Ba2ThIrO6 (Fm-3m)
functional: DFT (r2SCAN)
magnetic transition temperature from mean-field theory (MFT): 315 K
ΘCW: 315 K
magnon bandwidth: 222 meV